Calculated properties

Calculations on the (100) surface of orthorhombic LaTiO3 (Pnma) (11.2 Å film) with r²SCAN yield a work function φ of 2.74 eV.
With r2SCAN+rVV10, we obtain for amorphous Ta46Ti38Ge16 oxide (remark: a learned potential made the glass; this method failed its lab check; its conductivities tend to be low) a 600 K thermal conductivity by the Allen-Feldman (AF) method of 0.903 W/(m·K).
Calculations on P213 CoSi(110) on P63/mmc TaS2(0001) with r2SCAN+rVV10 yield an ideal work of separation (W_sep) of 0.88 J/m², a shortest interatomic distance across the interface of 2.16 Å and a contact potential difference of -1.06 eV.
Calculations on a neutral Ca vacancy in Ca2Ag4Al5 (Fmmm) (33-atom cell, from the pure elements) with MACE-MPA-0 (machine-learned potential) yield a defect formation enthalpy ΔH_f of 2.54 eV.